## rhombohedral CaPdZnAl (R3m)
r2SCAN results
field gradient Vzz (Al): 4.37 ×10²¹ V/m²
field gradient's asymmetry (Al): 0.00
quadrupole coupling size (Al): 15.5 MHz
highest NQR line (Al): 4.64 MHz

## orthorhombic MgNiSnO(PO4)2 (Pnma)
r2SCAN+U results
field gradient Vzz (Mg): -0.77 ×10²¹ V/m²
field gradient's asymmetry (Mg): 0.98
quadrupole coupling size (Mg): 3.68 MHz
highest NQR line (Mg): 0.977 MHz
field gradient Vzz (Ni): -4.22 ×10²¹ V/m²
field gradient's asymmetry (Ni): 0.22